Computed values

[r2SCAN0] rhombohedral C2K2MgO6 (R-3m, #166): unit-cell volume (hexagonal axes) = 390.1 Å³, number of atoms in the cell = 33
[MACE-MPA-0 (machine-learned potential)] orthorhombic C2Ge2PbSi3 (Amm2, #38) (remark: doubtful: it relaxed to a cell whose proportions differ from the given one's by over 8%): unit-cell volume (16 atoms) = 275.1 Å³
[DFT (PBEsol)] PbZn3SSe3 (Pmm2): unit-cell volume (8 atoms) = 197.3 Å³
[r2SCAN+rVV10] trigonal ordered W0.5Mo0.5S0.5Se1.5 (P3m1, #156): unit-cell volume = 120.2 Å³, number of atoms in the cell = 6, volume per atom = 20.03 Å³
[r2SCAN meta-GGA] bcc Li: unit-cell volume (2 atoms) = 42.09 Å³
[r2SCAN meta-GGA] triclinic Cu4O4Zr (P-1, #2): unit-cell volume = 397.4 Å³, number of atoms in the cell = 36
[DFT (PBE)] hexagonal AgCd (P-6m2, #187): unit-cell volume = 39.17 Å³, number of formula units Z = 1
[DFT (PBEsol)] tetragonal GeRu5Ti4 (P4/mmm, #123): unit-cell volume = 139.7 Å³, number of atoms in the cell = 10